With r2SCAN, we obtain for Al5Fe6Mo (No. 65) a ΔE_hull of 119 meV/atom, an energy of cohesion of 4.44 eV/atom, an electronic DOS g(EF) of 0.55 per eV per atom, a bare Sommerfeld coefficient of 15.5 mJ/(mol K²) and a density ρ of 6.30 g/cm^3.
With r2SCAN, we obtain for Ir6MoNb (No. 187) a ΔE_hull of 0.0 meV/atom, an energy of cohesion of 7.38 eV/atom, an electronic DOS g(EF) of 0.46 per eV per atom, a bare Sommerfeld coefficient of 8.56 mJ/(mol K²), a density ρ of 19.08 g/cm^3 and a formation energy E_f calculated with spin–orbit coupling (SOC) of -0.516 eV/atom.
With r2SCAN+rVV10, we obtain for SnAg3Te3 (No. 148) a ΔE_hull of 45 meV/atom, an energy of cohesion of 3.04 eV/atom, an electronic DOS g(EF) of 0.25 per eV per atom, a bare Sommerfeld coefficient of 4.13 mJ/(mol K²), a density ρ of 7.27 g/cm^3 and a formation energy E_f calculated with spin–orbit coupling (SOC) of -0.104 eV/atom.
With r2SCAN, we obtain for Ag4Mg3Y (No. 123) a ΔE_hull of 38 meV/atom, an energy of cohesion of 2.81 eV/atom, an electronic DOS g(EF) of 0.42 per eV per atom, a bare Sommerfeld coefficient of 7.92 mJ/(mol K²) and a density ρ of 6.23 g/cm^3.